r²SCAN+rVV10 run on SrSe3 in Aea2 finished: mean Bader charge (Sr) = 1.53 e, mean Bader charge (Se) = -0.51 e
r²SCAN+D3(BJ) run on KAg2PO3S in Cm finished: hole mass (harmonic mean over directions) = 1.574 m_e